Q: What does LAK give for Cs2AgBiBr6 double perovskite?
A: The unit cell volume is 1505 Å³ and the number of formula units Z is 4.